DFT results

| crystal | functional | remark | result | lab value |
|---|---|---|---|---|
| NiB(010) on top of orthorhombic perovskite BaTiO<sub>3</sub>(100) | r2SCAN+rVV10 | this method failed a lab check: work of separation | ideal work of separation (W<sub>sep</sub>) 2.01 J/m2 | - |
| TiAl(101)/YAlO<sub>3</sub>(100) interface | r2SCAN+rVV10 | this method failed a lab check: a work of adhesion's change between two substrates | separation work 1.95 J/m2; work of adhesion (lesser of the work of separation and twice the metal surface energy) 1.95 J/m2; Young contact angle θ<sub>Y</sub> 92.8 deg | - |
| Al(111)/corundum-type Al<sub>2</sub>O<sub>3</sub>(0001) interface | r2SCAN+rVV10 | this method failed a lab check: a work of adhesion's change between two substrates | separation work 0.910 J/m2; work of adhesion (lesser of the work of separation and twice the metal surface energy) 0.911 J/m2; Young contact angle θ<sub>Y</sub> 96.6 deg | Al on Al2O3: work of adhesion 0.95 J/m² (liquid metal, sessile drop) |
| P4/mmm TiAl(101) on Pmc21 AlInN2(010) [wurtzite (10-10)] | r2SCAN+rVV10 | this method failed a lab check: work of separation | ideal work of separation (W<sub>sep</sub>) 2.69 J/m2 | - |
| Fm-3m SrS(100) on Fm-3m MgO(100) | r2SCAN+rVV10 | - | ideal work of separation (W<sub>sep</sub>) 0.40 J/m2; closest atomic contact across the interface 2.92 Å; potential step due to the interface dipole -0.38 eV | - |
| HfN(100) on top of TbTe(100) | r2SCAN+rVV10 | - | ideal work of separation (W<sub>sep</sub>) 0.97 J/m2; closest atomic contact across the interface 2.68 Å; contact potential difference (CPD) -1.12 eV | - |
| LiPb(11-20) on top of rhombohedral MoS<sub>2</sub>(0001) | r2SCAN+rVV10 | this method failed a lab check: work of separation | ideal work of separation (W<sub>sep</sub>) 0.466 J/m2 | - |
| TaTe<sub>2</sub>(20-1) on top of Hf<sub>3</sub>Si<sub>2</sub>(110) | r2SCAN+rVV10 | - | ideal work of separation (W<sub>sep</sub>) 2.44 J/m2; closest atomic contact across the interface 2.77 Å; contact potential difference (CPD) 0.732 eV | - |
| Ta(111) on top of Cd(0001) | r2SCAN+rVV10 | - | ideal work of separation (W<sub>sep</sub>) 2.83 J/m2; closest atomic contact across the interface 2.87 Å; contact potential difference (CPD) -0.01 eV | - |
| Al(111) on top of BaAl<sub>2</sub>O<sub>4</sub>(10-10), lattice match 2 | r2SCAN+rVV10 | this method failed a lab check: work of separation | ideal work of separation (W<sub>sep</sub>) 1.29 J/m2 | - |
| P21/c La2Si2O7(011) on F-43m AlAs(110) | r2SCAN+rVV10 | - | ideal work of separation (W<sub>sep</sub>) 0.848 J/m2; closest atomic contact across the interface 1.80 Å; potential step due to the interface dipole -1.12 eV | - |
| Cu(111)/RuO<sub>2</sub>(101) interface | r2SCAN+rVV10 | - | separation work 1.99 J/m2; work of adhesion (lesser of the work of separation and twice the metal surface energy) 1.99 J/m2; Young contact angle θ<sub>Y</sub> 86 deg; vertical distance across the interface 1.62 Å | - |
| ZnAl<sub>2</sub>Se<sub>4</sub>(100) on top of LaN(100) | r2SCAN+rVV10 | - | ideal work of separation (W<sub>sep</sub>) 0.38 J/m2; closest atomic contact across the interface 3.31 Å; potential step due to the interface dipole 1.60 eV | - |
| MgSe(100) on top of rhombohedral BaTiO<sub>3</sub>(11-20) | r2SCAN+rVV10 | - | ideal work of separation (W<sub>sep</sub>) 0.936 J/m2; closest atomic contact across the interface 2.02 Å; potential step due to the interface dipole 1.33 eV | - |
| MgWO<sub>4</sub>(010) on top of BAs(110) | r2SCAN+rVV10 | - | ideal work of separation (W<sub>sep</sub>) 0.493 J/m2; closest atomic contact across the interface 1.45 Å; potential step due to the interface dipole -1.11 eV | - |
| monoclinic Ga<sub>2</sub>O<sub>3</sub>(100) on top of MgF<sub>2</sub>(100) | r2SCAN+rVV10 | - | ideal work of separation (W<sub>sep</sub>) 0.907 J/m2; closest atomic contact across the interface 1.93 Å; potential step due to the interface dipole -1.15 eV | - |
| LiZnN(110) on top of cubic ZrO<sub>2</sub>(110) | r2SCAN+rVV10 | - | ideal work of separation (W<sub>sep</sub>) 2.93 J/m2; closest atomic contact across the interface 1.84 Å; potential step due to the interface dipole 0.0967 eV | - |
| Au(111)/La-terminated La<sub>2</sub>SiO<sub>5</sub>(010) interface | r2SCAN+rVV10 | this method failed a lab check: a work of adhesion's change between two substrates | separation work 0.71 J/m2; work of adhesion (lesser of the work of separation and twice the metal surface energy) 0.71 J/m2; Young contact angle θ<sub>Y</sub> 115 deg | - |
| Mo(111) on top of Ti<sub>2</sub>O<sub>3</sub>(0001) | r2SCAN+rVV10 | - | ideal work of separation (W<sub>sep</sub>) 2.79 J/m2; closest atomic contact across the interface 2.15 Å; contact potential difference (CPD) 0.48 eV | - |
| MgSb<sub>2</sub>O<sub>6</sub>(100) on top of ZnF<sub>2</sub>(100) | r2SCAN+rVV10 | - | ideal work of separation (W<sub>sep</sub>) 2.30 J/m2; closest atomic contact across the interface 1.92 Å; potential step due to the interface dipole 0.344 eV | - |
| Cu<sub>2</sub>HgSiS<sub>4</sub>(110) on top of AlGaN<sub>2</sub>(110) [wurtzite (10-10)], lattice match 2 | r2SCAN+rVV10 | - | ideal work of separation (W<sub>sep</sub>) 0.848 J/m2; closest atomic contact across the interface 1.98 Å; potential step due to the interface dipole 0.696 eV | - |
| Pd(111)/Y<sub>2</sub>SiO<sub>5</sub>(001) interface | r2SCAN+rVV10 | this method failed a lab check: a work of adhesion's change between two substrates | separation work 1.15 J/m2; work of adhesion (lesser of the work of separation and twice the metal surface energy) 1.15 J/m2; Young contact angle θ<sub>Y</sub> 113 deg | - |
| LaRu<sub>2</sub>(100) on top of NaCl(100) | r2SCAN+rVV10 | this method failed a lab check: work of separation | ideal work of separation (W<sub>sep</sub>) 0.710 J/m2 | - |
| tetragonal MoO<sub>2</sub>(100) on top of MgWO<sub>4</sub>(010) | r2SCAN+rVV10 | this method failed a lab check: work of separation | ideal work of separation (W<sub>sep</sub>) 0.902 J/m2 | - |
| Ni<sub>2</sub>Si(100) on top of LuTaO<sub>4</sub>(010) | r2SCAN+rVV10 | this method failed a lab check: work of separation | ideal work of separation (W<sub>sep</sub>) 1.20 J/m2 | - |
| W(110)/CdF<sub>2</sub>(111) interface | r2SCAN+rVV10 | this method failed a lab check: a work of adhesion's change between two substrates | separation work 1.35 J/m2; work of adhesion (lesser of the work of separation and twice the metal surface energy) 1.35 J/m2; Young contact angle θ<sub>Y</sub> 131 deg | - |
| P63mc CdSe(10-10) on P-3m1 CaMg2Bi2(10-11) | r2SCAN+rVV10 | - | ideal work of separation (W<sub>sep</sub>) 0.56 J/m2; closest atomic contact across the interface 2.57 Å | - |
| BaSnO<sub>3</sub>(110) on top of ZnSe(110) | r2SCAN+rVV10 | - | ideal work of separation (W<sub>sep</sub>) 1.19 J/m2; closest atomic contact across the interface 1.99 Å; potential step due to the interface dipole -1.13 eV | - |
| Ni<sub>3</sub>C(10-14) on top of Rh<sub>2</sub>P(110) | r2SCAN+rVV10 | - | ideal work of separation (W<sub>sep</sub>) 3.66 J/m2; closest atomic contact across the interface 2.04 Å; contact potential difference (CPD) -0.62 eV | - |
| rhombohedral Ga<sub>2</sub>O<sub>3</sub>(0001) on top of AlSb(111)B | r2SCAN+rVV10 | - | ideal work of separation (W<sub>sep</sub>) 1.88 J/m2; closest atomic contact across the interface 1.77 Å; potential step due to the interface dipole -0.51 eV | - |
| PrN(100) on top of GaGeTe(0001) | r2SCAN+rVV10 | - | ideal work of separation (W<sub>sep</sub>) 0.53 J/m2; closest atomic contact across the interface 3.44 Å; potential step due to the interface dipole -1.24 eV | - |
| P-3m1 ZrS2(0001) on R-3c IrF3(0001) | r2SCAN+rVV10 | - | ideal work of separation (W<sub>sep</sub>) 0.93 J/m2; closest atomic contact across the interface 2.27 Å; potential step due to the interface dipole -1.25 eV | - |